RhIr4 [I4/m], dilute Cu solute by PBEsol → heat of solution of Cu 0.48 eV, heat of solution of Cu at saturation 0.48 eV, change of volume by one atom of Cu -1.5 Å³, excess of the heat at saturation over that from the element 0.00 eV